First-principles data

SrCuTeO6 [P312] was studied in DFT (r2SCAN), where its bulk modulus equals 99 GPa.
Within r2SCAN+rVV10, a PdCoO2(01-12) (R-3m)/ScAlN2(010) (Pmc2_1) [wurtzite (10-10)] stack is found to have a shortest interfacial contact distance of 2.01 Å and an interface dipole of 2.18 eV.
The (010) facet of monoclinic CaZnAs [C2/m] (12.6 Å thick film) was studied in HISS, where its theoretical minimum vertical band gap equals 1.228 eV.
Within DFT (r2SCAN), tetragonal Al8Si [I4/mmm] is found to have an unscreened Drude plasma frequency ħω_p of 10.84 eV, a lowest plasmon excitation energy of 16.56 eV, a plasmonic quality factor −ε1/ε2 at 633 nm of 1.4, a solar-weighted absorptance of an optically thick sample of 10 %, a fraction of daylight transmitted by a 10-nm-thick film of 6 % and a spectral extent of optical hyperbolicity of 0.00 eV.
monoclinic C11H20N2O [P2_1] was studied in r2SCAN+rVV10, where its average electron effective mass equals 2.00 m_e.
monoclinic Ni2Pt8Au [C2/m] was studied in DFT (r2SCAN), where its Ni–Pt nearest-neighbor distance equals 2.61 Å and its Pt–Au nearest-neighbor distance equals 2.78 Å.
Within DFT (r2SCAN), CaZrBi2 [R-3m] (+2.4% uniaxial strain along [1-100], other dimensions held) (remark: without LO-TO splitting) is found to have a highest Γ-point phonon frequency of 175 cm-1.
The (10-11) surface of LaAlSi2 [P-3m1] (ending in Si over Al) was studied in DFT (r2SCAN), where its work function equals 3.63 eV.
monoclinic Sr8Ni3N8 [C2/m] was studied in r2SCAN shifted to the HSE06 gap, where its theoretical blueshift of the absorption onset from the bandgap equals 0.05 eV, its threshold energy for direct absorption of 10 per micrometer equals 2.07 eV, its 589 nm absorption coefficient due to k-conserving transitions equals 12 per μm and its ideal solar cell efficiency η (thickness L = 0.5 μm, direct absorption) equals 31.3 %.
monoclinic NaSr2AlP3 [C2/m] (at 600 kelvin) was studied in DFT (r2SCAN), where its κL along a equals 0.69 W/(m K), its κL along b equals 0.80 W/(m K) and its lattice thermal conductivity along the c axis equals 0.71 W/(m K).
Within r2SCAN with HSE06 band edges, the F(i) defect in orthorhombic CsBF4 [Pnma] (in the growth limit that most favours this defect) is found to have a ΔEf(q = +1) with the Fermi energy at the VBM of 0.77 eV, a ΔEf(q = 0) with the Fermi energy at the VBM of 1.62 eV and a ΔEf(q = -1) with the Fermi energy at the VBM of 5.32 eV.
Within DFT (r2SCAN), Ba3Zn4Si2 [C2/m] is found to have a plasma energy ħω_p of 2.67 eV, a Fermi-surface rms average of vF of 3.90 ×10⁵ m/s, an electrical resistivity times electron MFP of 31.2 ×10⁻¹⁶ Ω m², a minimum plasma frequency of 1.44 eV, a ħω_p (max) of 3.36 eV and a ρλ product along the best axis of 22.8 ×10⁻¹⁶ Ω m².
Within DFT (r2SCAN), La2RhPt9 [Cmmm] is found to have a C_abs/V of a small sphere in water (400–700 nm) of 13 μm²/μm³ and a C_abs/V of a small sphere in water (700–1350 nm) of 3.9 μm²/μm³.
monoclinic Sc2Pd2Ag [C2/c] was studied in DFT (r2SCAN), where its density of electronic states at εF equals 0.57 per eV per atom.
LaY2Si4 [Immm] was studied in DFT (r2SCAN), where its absorptive part of the interband relative permittivity at 0.5 eV equals 48, its absorptive part of the interband relative permittivity at 0.75 eV equals 30, its absorptive part of the interband relative permittivity at 1 eV equals 24, its absorptive part of the interband relative permittivity at 1.25 eV equals 27, its absorptive part of the interband relative permittivity at 1.5 eV equals 27 and its absorptive part of the interband relative permittivity at 2 eV equals 16.
Within PET-OMAD-S (machine-learned potential), tetragonal SrCa3Zn2 [P4/mmm] is found to have a G_Hill of 16.51 GPa, a polycrystalline Young's modulus (Hill) of 40.20 GPa, a second-order elastic constant C11 of 49.77 GPa, a second-order elastic constant C12 of 9.95 GPa, a second-order elastic constant C13 of 14.22 GPa and a second-order elastic constant C33 of 37.98 GPa.
cubic Sc4PSe3 [Pm-3m] (+2% (111) biaxial strain) was studied in DFT (r2SCAN), where its lowest optical-branch frequency at the BZ center (negative for an imaginary mode) equals 81.30 cm-1.
monoclinic K3BP2 [C2/c] was studied in r2SCAN+rVV10, where its effective hole mass 12° away from the [10−1] direction equals 1.1 m_e, its mh* (∥ b) equals 1.9 m_e and its effective hole mass 13° away from the [101] direction equals 2.4 m_e.
monoclinic InAl2P2Sb [Cm] (+1.2% uniaxial deformation along [100]) was studied in SOGGA11-X, where its theoretical band gap equals 3.36 eV.
SrTiNiAs2 [I-4m2] was studied in DFT-PBEsol, where its lowest optical-branch frequency at the BZ center (negative for an imaginary mode) equals 94.29 cm-1.
The 99Ru Mössbauer spectrum of RuVCl6 [P31m] was studied in r2SCAN+rVV10, where its δIS (Ru, rel. to Ru metal) equals -0.58 mm/s, its quadrupolar coupling constant at the Ru nucleus equals 0.90 mm/s, its electric field gradient Vzz at Ru equals 11.6 ×10²¹ V/m² and its EFG asymmetry (Ru) equals 0.43.
hexagonal BaRh6Si4 [P-6m2] was studied in DFT (r2SCAN), where its absorptive part of the interband relative permittivity at 0.5 eV equals 27, its absorptive part of the interband relative permittivity at 0.75 eV equals 34, its absorptive part of the interband relative permittivity at 1 eV equals 34, its absorptive part of the interband relative permittivity at 1.25 eV equals 28, its absorptive part of the interband relative permittivity at 1.5 eV equals 25 and its absorptive part of the interband relative permittivity at 2 eV equals 26.
Within r2SCAN + SOC, conduction electrons in triclinic Bi2O2(SO3) [P1] is found to have a S at carrier concentration 1e+18 cm⁻³ and T = 600 K of -575 uV/K, a S at carrier concentration 1e+19 cm⁻³ and T = 600 K of -378 uV/K, a S at carrier concentration 1e+20 cm⁻³ and T = 600 K of -196 uV/K and a S at carrier concentration 1e+21 cm⁻³ and T = 600 K of -75 uV/K.
monoclinic C14H19NO5S [P2_1] was studied in r2SCAN+rVV10, where its energy separation ΔE to the next valence band equals 0.00 eV.